{"formula": "cubic Be₄TeSe₃", "sg": "P4̄3m, No. 215", "xc": "GGA-PBEsol", "unit cell volume (8 atoms) [Å³]": 145.0, "volume per atom [Å³]": 18.13}
{"formula": "monoclinic TaEuSe₄", "sg": "C2/c, No. 15", "xc": "GGA-PBEsol", "unit cell volume [Å³]": 592.5, "number of formula units Z": 4}
{"formula": "orthorhombic SnTiCaSrO₆", "sg": "Pmmm, No. 47", "xc": "LDA+U", "unit cell volume [Å³]": 122.6, "number of atoms in the cell": 10}
{"formula": "monoclinic Mo₆CoTa₂", "sg": "C2/m, No. 12", "xc": "HSE", "unit cell volume [Å³]": 281.8, "number of atoms in the cell": 18}
{"formula": "monoclinic CuAg₂La₂", "sg": "C2/m, No. 12", "xc": "HSE", "unit cell volume (20 atoms) [Å³]": 509.8}
{"formula": "orthorhombic Na₂MgPO₄F", "sg": "Pbcn, No. 60", "xc": "r²SCAN", "unit cell volume (Z = 8) [Å³]": 827.3}
{"formula": "monoclinic Ca₅N₂S₂", "sg": "C2/m, No. 12", "xc": "r2SCAN+D4", "unit cell volume (18 atoms) [Å³]": 368.3}
{"formula": "monoclinic FeAgF₄", "sg": "P2₁/c, No. 14", "xc": "PBE+U", "unit cell volume [Å³]": 173.9, "number of atoms in the cell": 12}
{"formula": "orthorhombic Sn₂Pt₂VSc", "sg": "Pmn2₁, No. 31", "xc": "r²SCAN", "unit cell volume [Å³]": 243.2, "number of formula units Z": 2, "volume per atom [Å³]": 20.27}
{"formula": "triclinic C₂₀H₁₇N₃O₃", "sg": "P1, No. 1", "xc": "HSE06+D3", "unit cell volume (43 atoms) [Å³]": 418.7}
{"formula": "cubic TiMo", "sg": "Pm3̄m, No. 221", "xc": "BLYP", "unit cell volume [Å³]": 32.82, "number of atoms in the cell": 2}
{"formula": "rhombohedral MoSnLi₂O₆", "sg": "R3, No. 146", "xc": "AM05", "unit cell volume (hexagonal axes) [Å³]": 343.8, "number of atoms in the cell": 30}
{"formula": "tetragonal MoRb₂OCl₅", "sg": "I4mm, No. 107", "xc": "r²SCAN", "unit cell volume [Å³]": 491.6, "number of atoms in the cell": 18, "volume per atom [Å³]": 27.31}
{"formula": "Ca2Pd3As", "sg": "R-3m", "xc": "PET-OMat-S (machine-learned potential)", "unit cell volume (hexagonal axes) [Å³]": 347.5, "number of formula units Z": 3, "volume per atom [Å³]": 19.31}
{"formula": "rhombohedral SrBaNI", "sg": "R3̄m, No. 166", "xc": "r2SCAN+rVV10", "unit cell volume (hexagonal axes, Z = 6) [Å³]": 691.7}
{"formula": "Sc3RhO6", "sg": "R3", "xc": "r2SCAN+rVV10", "unit cell volume (hexagonal axes) [Å³]": 339.3, "number of atoms in the cell": 30}